Simulation summary

Cu3Au-type TiZn₃ was studied in DFT (r2SCAN), where its electronic DOS at the Fermi energy equals 0.62 per eV per atom.

Within DFT (r2SCAN), tetragonal Mn₃Ni₁₂Sb [P4/mmm, no. 123] is found to have an electronic DOS at the Fermi energy of 0.51 per eV per atom.